[vdW-DF-cx] Pr2Te4O11 [C2/c]: cell volume V = 1032 Å³, number of formula units Z = 4
[DFT (PBE)] La2LuAl3O9 (lanthanum lutetium aluminum oxide) [Cmmm]: volume of the conventional unit cell = 322.2 Å³, number of formula units Z = 2
[r2SCAN+U] SnCr2SeO8 [Cmmm]: unit-cell volume = 246.5 Å³, number of formula units Z = 2
[optB86b-vdW] ScIr2Al intermetallic [Fm-3m]: cell volume V = 239.6 Å³, number of formula units Z = 4
[r2SCAN+SOC] CsBiIn2Br6 [R3]: unit cell volume (hexagonal axes, Z = 3) = 1244 Å³, volume per atom = 41.47 Å³
[DFT-LDA] In3Ga [Fm-3m]: unit-cell volume = 369.8 Å³, number of atoms in the cell = 16
[r2SCAN+rVV10] Cs6Br2ClF3 [C2/m]: unit-cell volume = 822.5 Å³, number of atoms in the cell = 24
[r2SCAN+rVV10] PtNiCu2 [I4/mmm]: unit cell volume = 96.79 Å³, number of atoms in the cell = 8
[r2SCAN meta-GGA] Al3P2As [Imm2]: cell volume V = 255.5 Å³, number of formula units Z = 2
[MACE-MPA-0 (machine-learned potential)] Mg2CdZn3O6 (magnesium cadmium zinc oxide) [P3m1]: volume of the conventional unit cell = 126.4 Å³, number of formula units Z = 1, volume per atom = 10.54 Å³
[DFT (PBEsol)] AuSn2Sb2 (gold tin antimonide) [Aea2]: cell volume (20 atoms) = 507.7 Å³
[r2SCAN meta-GGA] Y3Rh2Sn3 intermetallic [P-62m]: volume of the conventional unit cell (8 atoms) = 182.7 Å³
[vdW-DF3-opt2] inverse Heusler GaCoFe2: volume of the unit cell = 183.0 Å³, number of formula units Z = 4, volume per atom = 11.44 Å³
[r2SCAN meta-GGA] Ti19AsS36 [P-3m1]: unit cell volume = 1093 Å³, number of formula units Z = 1
[r2SCAN+rVV10] Rb2CeU2Se6 (rubidium cerium uranium selenide) [C2/m]: cell volume (Z = 2) = 761.6 Å³
[r2SCAN meta-GGA] Hf3Sb [I-4]: volume of the conventional unit cell = 710.7 Å³, number of formula units Z = 8
[r2SCAN meta-GGA] La3BeSi3 [Imm2]: unit-cell volume (14 atoms) = 330.0 Å³
[r2SCAN meta-GGA] HfNi2Cu intermetallic [I4/mmm]: volume of the unit cell = 104.2 Å³, number of atoms in the cell = 8, volume per atom = 13.03 Å³
[r2SCAN meta-GGA] B2 YS: unit cell volume (Z = 1) = 39.84 Å³
[DFT (PBEsol)] Co3Ni4 intermetallic [R3]: unit cell volume (hexagonal axes) = 217.4 Å³, number of atoms in the cell = 21, volume per atom = 10.35 Å³
[HSE06 hybrid DFT] In3AsS3 [Cm]: volume of the conventional unit cell = 398.3 Å³, number of formula units Z = 2
[DFT (PBEsol)] Li3YBi2 intermetallic [P-3m1]: volume of the conventional unit cell (Z = 1) = 131.4 Å³
[PET-OMat-S (machine-learned potential)] CaGeO3 [R-3c]: volume of the conventional unit cell (hexagonal axes, Z = 6) = 447.0 Å³
[PET-OMAD-S (machine-learned potential)] Cs4Zn3CdAs4 (cesium zinc cadmium arsenide) [I-42m]: cell volume (24 atoms) = 678.6 Å³, volume per atom = 28.28 Å³